Computed values

formula; symmetry; method; result; measured
GdMoO₄; I4₁/amd; HSE06; "sizes of the largest moments within atomic spheres (Gd) 6.89 μB; sizes of the largest moments within atomic spheres (Mo) 0.44 μB"; -
dicesium manganese tetrachloride (Cs₂MnCl₄); P2₁/m; HSE06; sizes of the largest moments within atomic spheres (Mn) 4.30 μB; Cs2MnCl4 (α (low-temperature, K2NiF4 type), I4/mmm): ordered moment 4.9 μB (for Mn, 4.2 K, neutron diffraction)